Calculated properties

| Compound | Symmetry | Method | Result |
|---|---|---|---|
| CuGaAl4O8 | F-43m | r2SCAN meta-GGA | volume of the unit cell 525.3 Å³; number of atoms in the cell 56 |
| half-Heusler TiNiGe | F-43m | r2SCAN meta-GGA | volume of the unit cell (Z = 4) 177.4 Å³; volume per atom 14.78 Å³ |